[r2SCAN] Mn4FeRu3Ni4Ga4 (No. 215): cell volume V = 199.8 Å³, number of formula units Z = 1
[PBEsol] Nb3Sb (No. 223): cell volume V (Z = 2) = 143.6 Å³, volume per atom = 17.95 Å³
[PBEsol] Ti24Ge5N21 (No. 164): cell volume V (Z = 1) = 524.0 Å³
[PBE] alpha-K2CO3: cell volume V = 207.0 Å³, number of atoms in the cell = 12
[SevenNet-0 (machine-learned potential)] α-quartz GeO2: cell volume V (Z = 3) = 128.9 Å³, volume per atom = 14.32 Å³
[r²SCAN+U+rVV10] CuFeICl3 (No. 1): cell volume V (6 atoms) = 162.1 Å³, volume per atom = 27.02 Å³
[r²SCAN+rVV10] Ba3Hf2O7 (I4/mmm): cell volume V (Z = 2) = 376.3 Å³
[HSE12+SOC] MgLaPdSi2 (No. 119): cell volume V (10 atoms) = 191.7 Å³
[SevenNet-0 (machine-learned potential)] Pd2Co3 (No. 139): cell volume V = 128.2 Å³, number of formula units Z = 2, volume per atom = 12.82 Å³
[r2SCAN] MgIr6Al5 (Immm): cell volume V (24 atoms) = 324.7 Å³
[r²SCAN+SOC] RuPb (No. 221): cell volume V = 36.17 Å³, number of formula units Z = 1, volume per atom = 18.09 Å³
[r2SCAN] FrRb2I2Br (Cm): cell volume V = 1225 Å³, number of formula units Z = 4, volume per atom = 51.03 Å³
[MACE-MPA-0 (machine-learned potential)] LaIrGe (No. 194): cell volume V (Z = 2) = 137.7 Å³
[r2SCAN] Ca4GeSe5 (No. 79): cell volume V (20 atoms) = 515.1 Å³
[MACE-MPA-0 (machine-learned potential)] CaInSn4 (No. 71) (remark: doubtful: it relaxed to a cell whose proportions differ from the given one's by over 8%): cell volume V (Z = 2) = 339.1 Å³, volume per atom = 28.26 Å³
[r2SCAN] Sc8SnSi3N2 (No. 38): cell volume V (28 atoms) = 522.0 Å³, volume per atom = 18.64 Å³
[r²SCAN+rVV10] La5AsSe4 (I4/mmm): cell volume V (20 atoms) = 567.2 Å³
[PBEsol] TaNbTe8 (No. 89): cell volume V = 286.4 Å³, number of formula units Z = 1, volume per atom = 28.64 Å³
[HSE06] SnO2 (P1): cell volume V (12 atoms) = 333.7 Å³, volume per atom = 27.81 Å³
[rVV10] Sn4Te4SeS (P2/m): cell volume V = 305.6 Å³, number of atoms in the cell = 10, volume per atom = 30.56 Å³
[PET-MAD-S 1.6 (machine-learned potential)] PbCdSn2Te4 (No. 47): cell volume V = 255.9 Å³, number of formula units Z = 1
[r2SCAN] MgPb2S3 (Immm): cell volume V = 285.2 Å³, number of formula units Z = 2
[r2SCAN] In2B (No. 5): cell volume V = 3119 Å³, number of atoms in the cell = 144, volume per atom = 21.66 Å³
[MACE-MPA-0 (machine-learned potential)] Na2NiO2 (No. 71): cell volume V (Z = 2) = 134.3 Å³